Computed values

| crystal | space group | theory | largest longitudinal e [C/m²] | largest longitudinal d [pC/N] | largest shear d [pC/N] | size of hydrostatic d [pC/N] | largest longitudinal g [mV m/N] | largest thickness coupling k2 [%] |
|---|---|---|---|---|---|---|---|---|
| H₂O₂Zn | #19 | DFT-r2SCAN | 0.25 | 6.9 | 16.6 | 0.0 | 146 | 1.9 |
| Na3B3O4(OH)4 | Cc | DFT-r2SCAN | 0.59 | 12.3 | 19.1 | 9.4 | 176 | 5.0 |
| FNSi | #31 | r²SCAN+rVV10 and r²SCAN | 0.25 | 1.1 | 2.9 | 1.4 | 19.4 | 0.4 |
| BiOSbSr₄ | #107 | r²SCAN+rVV10 and r²SCAN | 1.18 | 24.1 | 22.7 | 12.9 | 129 | 12.8 |